First-principles data

## YCo2SiP in I4mm
DFT-r2SCAN results
electrons per atom (filled shells, P 3p): 3.7
band centre from the Fermi level (filled shells, P 3p): -4.91 eV

## InTi3Se6 in P-3m1
r²SCAN+rVV10 results
electrons per atom (filled shells, In 5s): 1.6
band centre from the Fermi level (filled shells, In 5s): -4.13 eV
electrons per atom (filled shells, In 5p): 1.2
electrons per atom (filled shells, Ti 3d): 2.7
band centre from the Fermi level (filled shells, Ti 3d): -3.08 eV
electrons per atom (filled shells, Se 4p): 4.5

## BaAg8In4 in I4/mmm
DFT-r2SCAN results
electrons per atom (filled shells, In 5p): 2.7
band centre from the Fermi level (filled shells, In 5p): -3.03 eV

## BaAgRhF6 in P312
DFT-r2SCAN results
electrons per atom (filled shells, Ag 4d): 10
band centre from the valence band top (filled shells, Ag 4d): -0.95 eV
electrons per atom (filled shells, Ba 5p): 5.9
band centre from the valence band top (filled shells, Ba 5p): -11.34 eV
electrons per atom (filled shells, Rh 4d): 7.0
band centre from the valence band top (filled shells, Rh 4d): -1.83 eV

## CaTeO3·H2O in P2_1/c
r²SCAN+rVV10 results
electrons per atom (filled shells, H 1s): 0.4
band centre from the valence band top (filled shells, H 1s): -6.85 eV
electrons per atom (filled shells, Te 5s): 1.3
band centre from the valence band top (filled shells, Te 5s): -7.63 eV
electrons per atom (filled shells, Te 5p): 2.0
band centre from the valence band top (filled shells, Te 5p): -3.70 eV

## C14H15N3O in P2_1
r²SCAN+rVV10 results
electrons per atom (filled shells, N 2p): 3.7
band centre from the valence band top (filled shells, N 2p): -4.33 eV

## HfNb2Si in Cmcm
DFT-r2SCAN results
electrons per atom (filled shells, Hf 5d): 3.0
band centre from the Fermi level (filled shells, Hf 5d): -1.61 eV
electrons per atom (filled shells, Nb 4d): 4.3
band centre from the Fermi level (filled shells, Nb 4d): -1.78 eV
electrons per atom (filled shells, Si 3p): 2.9
band centre from the Fermi level (filled shells, Si 3p): -3.09 eV

## CaScPuO6 in P-31c
r²SCAN+U results
electrons per atom (filled shells, Sc 3d): 1.1
band centre from the valence band top (filled shells, Sc 3d): -2.32 eV
electrons per atom (filled shells, Pu 6d): 1.6
band centre from the valence band top (filled shells, Pu 6d): -3.36 eV
electrons per atom (filled shells, Pu 5f): 4.7
band centre from the valence band top (filled shells, Pu 5f): -1.86 eV